3R-CuInO2; r2SCAN + SOC (remark: The undoped crystal's own electrons and holes change the coefficient by 10 μV/K or more up to 10¹⁹ per cm³ at 600 K and up to 10²⁰ at 900 K, and the second set's often at heavier doping and lower temperature too. Those values, of which some even have their sign reversed, hang on the gap, and on giving electrons and holes the same relaxation time. r2SCAN usually makes a gap too narrow. HSE06 gives these bands a gap of 1.68 eV); undoped Seebeck coefficient α at 600 K (scattering rate ∝ DOS) -526 uV/K; undoped Seebeck coefficient α at 900 K (scattering rate ∝ DOS) -351 uV/K
Bi2O3 in P-421c; r²SCAN; total (electronic + ionic) dielectric constant 34.1; vs observed: Bi2O3 (P21/c): static permittivity 18.2 (298 K, at 2 MHz)
AlCNb2 MAX phase; r²SCAN; thermal pressure coefficient along the a axis at 300 K 3.5 MPa/K; b-axis thermal pressure coefficient at 300 K 3.5 MPa/K; thermal pressure slope ∂Pth/∂T along c at 300 K 3.3 MPa/K
H2KO2P in C2/c, #15; r²SCAN; electric field gradient (EFG) Vzz at potassium nuclei 1.37 ×10²¹ V/m²; quadrupole asymmetry parameter for potassium 0.52; magnitude of the K quadrupole coupling constant 2.00 MHz; frequency of the uppermost K NQR line 1.04 MHz; electric field gradient (EFG) Vzz at hydrogen nuclei 1.61 ×10²¹ V/m²; quadrupole asymmetry parameter for hydrogen 0.04
BO4Re in I4_1/amd, #141; HSE06; net magnetization 0.00 μ_B/atom
MgMn2B6 in Immm; r²SCAN; elastic constant C44 164 GPa; elastic constant C55 146 GPa; elastic constant C66 141 GPa
AlIn2Zr3 (110) in P4/mmm, #123, 4.4 Å thick film; GGA-PBEsol; near-Fermi-level density of states (DOS, window half-width ≈ 0.2 eV) 1.991 states/eV per atom
CaNi3Si2 in P6/mmm, #191, -2% biaxial strain parallel to (10-10); r²SCAN; V/N 13.5 Å3/atom
AlC4Ti6 in Cmcm, #63; r²SCAN; bulk modulus B0 191 GPa
Hg3S4Sn in P-43m, #215, +2% biaxial strain parallel to (001); LDA (remark: doubtful: the gap is so narrow that the bands may be inverted); electron band mass 0.27 mₑ
AsGaInSb in P-4m2, #115; GGA-PBEsol (remark: without LO-TO splitting); highest phonon wavenumber at q = 0 (without LO–TO splitting) 234 cm⁻¹
Zn2WMoO6 in P21/c; HSE06; maximum absolute local magnetic moment on Mo (atomic-sphere integration) 1.71 Bohr magnetons; maximum absolute local magnetic moment on W (atomic-sphere integration) 0.49 Bohr magnetons
O8PtS2 in C2/m, #12, p-type carriers; r2SCAN + SOC (remark: The holes are so heavy that they may hop rather than move in bands, which the calculation assumes); Seebeck coefficient S at T = 600 K and doping concentration 1e+18 cm⁻³ 803 uV/K; Seebeck coefficient S at T = 600 K and doping concentration 1e+19 cm⁻³ 605 uV/K; Seebeck coefficient S at T = 600 K and doping concentration 1e+20 cm⁻³ 406 uV/K; Seebeck coefficient S at T = 600 K and doping concentration 1e+21 cm⁻³ 203 uV/K
LiPu2RbSe4 in Cmcm, #63; r2SCAN+rVV10; largest local spin moment inside an integration sphere 4.81 Bohr magnetons
NaO3P in P-1, #2, N on the O site (N_O), Wyck. 2i, x/a = 0.13, y/b = 0.91, z/c = 0.24; r2SCAN with HSE06 band edges (remark: further charges may be stable); photoluminescence linewidth at 300 K for recombination of a conduction-band electron with the defect in charge state 0 0.86 eV
Ni2RhZn3Zr3 in P-62m, #189; r²SCAN; imaginary dielectric function ε2 (interband only) at 3 eV 17; imaginary dielectric function ε2 (interband only) at 5 eV 7.3